Calculated properties

Q: What does PBE give for PrNbNi11 (space group Imm2)?
A: The cell volume is 332.0 Å³, the number of atoms in the cell is 26 and the volume per atom is 12.77 Å³.

Task: estimate the PBEsol result for K2SrSiO4 (space group I-42m, No. 121).
Answer: cell volume (16 atoms) 266.2 Å³

Task: estimate the r2SCAN result for inverse Heusler Fe2CoGe.
Answer: cell volume 184.0 Å³ and number of atoms in the cell 16

Q: What does HSE06+D3 give for PbRuO3 (space group P2_1/m, No. 11)?
A: The cell volume is 131.3 Å³ and the number of atoms in the cell is 10.

Q: What does r2SCAN give for Rh2ZrSn (space group Pmmn, No. 59)?
A: The cell volume (Z = 2) is 136.2 Å³ and the volume per atom is 17.02 Å³.

Q: What does PBEsol give for RhAu8 (space group I4/mmm, No. 139)?
A: The cell volume (Z = 2) is 298.3 Å³.

Task: estimate the PET-OMat-S (machine-learned potential) result for BaCoRhGe2 (space group I-4m2, No. 119).
Answer: cell volume (10 atoms) 211.7 Å³

Task: estimate the r2SCAN+rVV10 result for V3Tc3MnRu (space group R3m).
Answer: cell volume (hexagonal axes) 322.8 Å³ and number of atoms in the cell 24

Task: estimate the PBEsol result for Mg2Pb3SnS6 (space group P3m1, No. 156).
Answer: cell volume 271.1 Å³ and number of atoms in the cell 12

Task: estimate the LDA result for WC-type molybdenum mononitride (space group P-6m2, No. 187).
Answer: cell volume (2 atoms) 19.61 Å³ and volume per atom 9.807 Å³

Task: estimate the HSE06 result for KLi2Bi (space group Pmmn, No. 59).
Answer: cell volume 231.8 Å³, number of atoms in the cell 8 and volume per atom 28.98 Å³

Task: estimate the PBE result for Mg7Tb13Co4 (space group R3m, No. 160).
Answer: cell volume (hexagonal axes, Z = 3) 1832 Å³ and volume per atom 25.45 Å³

Task: estimate the r2SCAN result for Ti5Sn (space group P-62m).
Answer: cell volume (6 atoms) 107.1 Å³

Task: estimate the r2SCAN result for GdNiSn (space group Pnma, No. 62).
Answer: cell volume 247.4 Å³, number of atoms in the cell 12 and volume per atom 20.62 Å³

Task: estimate the rSCAN result for zinc-blende magnesium selenide.
Answer: cell volume (8 atoms) 209.0 Å³ and volume per atom 26.13 Å³

Task: estimate the MACE-MPA-0 (machine-learned potential) result for lead(II) oxide (space group Fm-3m, No. 225).
Answer: cell volume 146.6 Å³ and number of atoms in the cell 8

Task: estimate the r2SCAN+U result for BaV6O11 (space group Cmcm).
Answer: cell volume 784.8 Å³ and number of formula units Z 4

Q: What does r2SCAN+rVV10 give for SrIn2Bi (space group P4/mmm)?
A: The cell volume is 117.7 Å³, the number of atoms in the cell is 4 and the volume per atom is 29.43 Å³.

Task: estimate the r2SCAN+rVV10 result for Nb2Te3 (space group C2/m).
Answer: cell volume (Z = 4) 495.6 Å³

Task: estimate the r2SCAN result for Pb3Mg3SSe5 (space group P3m1, No. 156).
Answer: cell volume (Z = 1) 292.6 Å³

Q: What does HSE06+D3 give for MgB4 (space group Pnma)?
A: The cell volume is 171.4 Å³ and the number of formula units Z is 4.

Q: What does PET-MAD-S 1.6 (machine-learned potential) give for CdZn3Se2Te2 (space group Pm, No. 6)?
A: The cell volume (8 atoms) is 216.7 Å³.

Task: estimate the PBEsol result for MgCd2ZnTe4 (space group P3m1).
Answer: cell volume 259.6 Å³, number of atoms in the cell 8 and volume per atom 32.45 Å³

Task: estimate the r2SCAN result for SrCd4Sn2 (space group P4_2/mnm, No. 136).
Answer: cell volume (14 atoms) 372.3 Å³ and volume per atom 26.59 Å³